Computed values

- Zr3Ti2Si3 (Cmcm), +1% biaxial strain in the (100) plane: GGA-PBEsol atomic volume 17.6 A^3/atom
- MnSe<sub>5</sub>Sr<sub>2</sub>Zr (Cmc2<sub>1</sub>): r2SCAN+rVV10 electron effective mass m<sub>e</sub>* along the a direction 0.23 m_e, c-axis electron effective mass 1.3 m_e, conduction-band effective mass along b 9.9 m_e
- TaRu on SiGe(110): r2SCAN with HSE06 band edges (remark: this method failed its lab check) electron injection barrier 0.74 eV, hole injection barrier 0.29 eV
- AuSbTe (C2/m), (101) surface: r2SCAN+rVV10 electron work function 4.79 eV
- C<sub>16</sub>H<sub>16</sub>N<sub>2</sub>O (P-1): r2SCAN+rVV10 atomic volume 8.6 A^3/atom
- LaPt<sub>4</sub>Sn<sub>2</sub>Y (P-6m2): r²SCAN La 5d partial density of states at the Fermi level per eV per La atom 0.57, La 4f partial density of states at the Fermi level per eV per La atom 0.066, Y 4d partial density of states at the Fermi level per eV per Y atom 0.46, Pt 5d partial density of states at the Fermi level per eV per Pt atom 0.20, Sn 5s partial density of states at the Fermi level per eV per Sn atom 0.035, Sn 5p partial density of states at the Fermi level per eV per Sn atom 0.57
- O<sub>3</sub>W (Pnma), ion: H, by: interstitial, directions: 1: a search for hops corrected in HSE06 (with a learned potential, which alone relaxed some or all structures) HSE06 diffusion barrier for interstitial hydrogen along the most favourable path 0.14 eV
- AuCaSi (P-6m2): r²SCAN unscreened plasma frequency 5.34 eV, RMS Fermi velocity 7.87 ×10⁵ m/s, resistivity–mean free path product (ρλ) 14.6 ×10⁻¹⁶ Ω m², minimum plasma frequency 4.54 eV, plasma frequency along the direction where it is highest 5.69 eV, product of resistivity and electron mean free path along the most favourable axis 14.2 ×10⁻¹⁶ Ω m²
- CrO<sub>6</sub>VW (P-31c): r2SCAN+U shifted to the HSE06 gap RI at 589 nm (polarization ⊥ c) 2.60, n<sub>c</sub>(589 nm) 2.50
- AcAl<sub>2</sub>GePt (I4mm): r²SCAN Ac 6d partial density of states at the Fermi level per eV per Ac atom 0.35, Ac 5f partial density of states at the Fermi level per eV per Ac atom 0.076, Pt 5d partial density of states at the Fermi level per eV per Pt atom 0.12, Al 3p partial density of states at the Fermi level per eV per Al atom 0.20, Ge 4s partial density of states at the Fermi level per eV per Ge atom 0.014, Ge 4p partial density of states at the Fermi level per eV per Ge atom 0.16
- Nd2(XeF2)5(AsF6)6 (C2/m): r2SCAN+rVV10 C<sub>11</sub> 28.9 GPa, C<sub>12</sub> 10.6 GPa, C<sub>13</sub> 17.0 GPa, C<sub>22</sub> 33.2 GPa, C<sub>23</sub> 9.8 GPa, C<sub>33</sub> 22.6 GPa
- Ba<sub>3</sub>CoO<sub>9</sub>Ru<sub>2</sub> (Cmcm): r2SCAN+U electron effective mass m<sub>e</sub>* along the a direction 9.8 m_e
- Pd<sub>6</sub>RhV<sub>2</sub> (C2/m): r²SCAN volume scaling exponent of the magnetic moment 2.90, bulk modulus 185 GPa
- BrCs<sub>2</sub>INa<sub>2</sub>Se (I4mm): r²SCAN (remark: without LO-TO splitting) top zone-centre optical mode 277 cm-1
- cubic TiC(100) covered by orthorhombic FeAl<sub>6</sub>(100): r2SCAN+rVV10 interfacial work of separation 2.62 J m-2, minimum distance across the interface d<sub>min</sub> 2.00 Å, contact potential -0.678 eV
- NbP<sub>2</sub> (C2/m), -0.5% biaxial strain in the (001) plane: r²SCAN lowest Γ-point phonon frequency excluding acoustic modes (imaginary reported as negative) 175.0 cm-1
- CuPt<sub>2</sub>Ti (I4/mmm): SevenNet-0 (machine-learned potential) (remark: without LO-TO splitting) top zone-centre optical mode 173 cm-1
- Co2MnPaO6 (P1): r2SCAN+U magnetic moment per atom 0.40 μ_B/atom
- AsPdRh(10-10) surface (P-62m), 5.6 Å film: r²SCAN surface energy 1.50 J m-2
- Al<sub>4</sub>BaS<sub>7</sub>(010) surface (Pmn2<sub>1</sub>), outermost layer Ba (out of BaS<sub>3</sub>), subsurface 3 S (out of BaS<sub>3</sub>) and 2 Al, from the bulk band edges: HSE E<sub>vac</sub> − E<sub>CBM</sub> 0.75 eV
- O<sub>3</sub>Sn<sub>2</sub> (R-3), N<sub>O</sub>, in the growth that favours it most: r2SCAN+rVV10 with HSE06 band edges formation energy (charge +1, Fermi level at VBM) 2.07 eV, formation energy (charge 0, Fermi level at VBM) 2.11 eV, formation energy (charge -1, Fermi level at VBM) 3.03 eV
- A-La<sub>2</sub>O<sub>3</sub>: r²SCAN self-trapping energy of the hole polaron 0.50 eV, self-trapped hole level depth 1.41 eV
- Cu3Ga3Te4Se2 (C2), neutral Se vacancy, site 2a at 0 0.25 0, Se-rich: r2SCAN+rVV10 E<sub>f</sub> (unrelaxed) 3.94 eV, ΔM<sub>tot</sub> 0.0 μB
- Ag2GeSiTe4 (Fmm2): r2SCAN with spin–orbit coupling (remark: The undoped crystal's own electrons and holes change the coefficient by 10 μV/K or more up to 10¹⁸ per cm³ at 300 K, up to 10¹⁹ at 600 K and up to 10²⁰ at 900 K, and the second set's often at heavier doping and lower temperature too. Those values, of which some even have their sign reversed, hang on the gap, and on giving electrons and holes the same relaxation time. r2SCAN usually makes a gap too narrow. HSE06 gives these bands a gap of 0.41 eV) Seebeck coefficient S of the undoped material at 300 K -31 uV/K, Seebeck coefficient S of the undoped material at 600 K -22 uV/K, Seebeck coefficient S of the undoped material at 900 K -36 uV/K
- SrGaAsO (P63mc): r²SCAN maximum thickness-shear-mode (TSM) coupling coefficient k² 4.6 %, largest thin-film piezoelectric coefficient e<sub>31</sub>,f 0.41 C/m2, maximum piezoelectric energy-harvesting figure of merit (FOM) 1.5 GPa
- F<sub>4</sub>PdTl<sub>2</sub> (C2/m): r²SCAN thallium electric field gradient (V<sub>zz</sub>) -3.03 ×10²¹ V/m², asymmetry parameter of the electric field gradient at Tl 0.04, fluorine electric field gradient (V<sub>zz</sub>) 13.7 ×10²¹ V/m², asymmetry parameter of the electric field gradient at F 0.05
- Ga<sub>2</sub>ScZr<sub>2</sub> (P4/mbm): r²SCAN number of 4p electrons per gallium atom in filled states 2.5, normalized first moment of the occupied Ga 4p projected density of states about E<sub>F</sub> -2.10 eV
- HfRu4Zn2Ge (P4/mmm): r²SCAN unscreened plasma frequency 4.70 eV, RMS Fermi velocity 4.12 ×10⁵ m/s, resistivity–mean free path product (ρλ) 9.82 ×10⁻¹⁶ Ω m², minimum plasma frequency 4.31 eV, plasma frequency along the direction where it is highest 4.89 eV, product of resistivity and electron mean free path along the most favourable axis 9.23 ×10⁻¹⁶ Ω m²
- CeGeSc (I4/mmm): r²SCAN E<sub>form</sub> -0.77 eV/atom
- F<sub>2</sub>MnN<sub>2</sub> (C2/m): r2SCAN+rVV10 pressure derivative of the band gap 62.6 meV/GPa, computed band gap volume deformation potential -1.14 eV, computed dE_g^dir/d ln V -1.25 eV, volume scaling exponent of the magnetic moment 0.00, bulk modulus 18.2 GPa
- Ba2CaYCo8O14 (P1): r2SCAN+U number of 2p electrons per oxygen atom in filled states 5.2, centroid of the occupied O 2p PDOS (E<sub>VBM</sub> = 0) -3.23 eV
- Ru<sub>0.25</sub>Mn<sub>0.75</sub>Si (P2<sub>1</sub>3), chemically disordered alloy: r²SCAN E<sub>form</sub> -0.41 eV/atom